DFT results

At the PET-MAD-S 1.6 (machine-learned potential) level, Ti$_3$InB (space group Pm$\bar{3}$m) shows a unit-cell volume of 80.25 Å³, a number of atoms in the cell of 5 and a volume per atom of 16.05 Å³.